Simulation summary

PBEsol run on CoFe₆Mn₆Ni₂ (Cm) (remark: doubtful) finished: cell volume = 305.9 Å³, number of formula units Z = 2, volume per atom = 10.20 Å³